Q: What does r2SCAN give for Pd3In2S2 (space group R-3m)?
A: The G is 26.1 GPa, the Young's modulus of elasticity is 70.4 GPa, the transverse contraction ratio is 0.35, the mass per unit volume is 7.67 g/cm³, the bulk modulus under hydrostatic loading is 78.0 GPa and the universal elastic anisotropy index is 0.86.

Q: What does r2SCAN give for Hf2Pd9Zn (space group P4/mmm)?
A: The PDOS(EF) of hafnium 5d orbitals per eV per atom of Hf is 0.36, the PDOS(EF) of palladium 4d orbitals per eV per atom of Pd is 0.41 and the PDOS(EF) of zinc 3d orbitals per eV per atom of Zn is 0.016.

Task: estimate the r2SCAN result for FeIr2Pt (space group C2/m).
Answer: magnetic moment 0.0 μB per atom

Task: estimate the PET-OMat-S (machine-learned potential) result for Sc2VPO8 (space group I-4m2) (at 6 GPa).
Answer: volume per atom 11 A^3/atom

Q: What does r2SCAN give for a CaIn gate electrode on amorphous ZrO2 (remark: a learned potential made the glass; this method failed a lab check: effective work function on HfO₂)?
A: The effective work function of the metal on the dielectric is 3.557 eV.

Q: What does r2SCAN give for Cu2GeS3 (space group Cmc21)?
A: The average Bader volume of Cu is 13.6 Å³, the average Bader volume of Ge is 13.6 Å³ and the average Bader volume of S is 23.0 Å³.

Task: estimate the r2SCAN result for In2RhS4 (space group Imma) (at 300 K).
Answer: median mean free path of heat carriers 58 nm, median speed of heat-carrying phonons 2.1 km s⁻¹ and median τph (heat carriers) 22 ps

Q: What does r2SCAN+rVV10 give for TlCuOsBr6 (space group P312)?
A: The magnetic moment is 0.2 μB per atom.

Task: estimate the HSE06 result for HfS3 (space group P21/m).
Answer: theoretical bandgap 1.9 eV
When it is measured, the optical gap is 1.95 eV (ZrSe3 type, diffuse reflectance spectroscopy).

Task: estimate the r2SCAN result for Ni3Ru2Pt4 (space group C2/m).
Answer: PDOS(EF) of nickel 3d orbitals per eV per atom of Ni 1.12, PDOS(EF) of ruthenium 4d orbitals per eV per atom of Ru 1.57 and PDOS(EF) of platinum 5d orbitals per eV per atom of Pt 0.75

Task: estimate the r2SCAN result for Ba2SrO3 (space group Immm) (at 300 K).
Answer: third-order anharmonic force in classically sampled thermal configurations as a percent of the harmonic force 18, four-phonon percentage of the total scattering rate of heat-carrying phonons 15 and coherence contribution to lattice thermal conductivity in percent 11

Q: What does r2SCAN give for LaTaN2O (space group Pmc2_1)?
A: The theoretical largest gap near EF is 1.592 eV and the theoretical energy gap between occupied and unoccupied states is 1.592 eV.
In the lab, LaTaN2O (perovskite) shows an optical gap of 2.0 eV (powder, 298 K, diffuse reflectance onset).